Simulation summary

Compound & Space group & Theory & Convex hull distance ΔE_hull [meV/atom] & Cohesive energy Ec [eV/atom] & Density of states at the Fermi level [per eV per atom] & Band value of the electronic specific heat coefficient [mJ/(mol K²)] & ρ [g/cm3] \\
\hline
Ba4SrNb3O12 & Im-3m & r²SCAN & 66 & 6.27 & 0.26 & 12.4 & 6.13 \\
LaPd3Se4 & Pm-3n & r²SCAN & 0.0 & 4.29 & 0.41 & 7.76 & 7.25 \\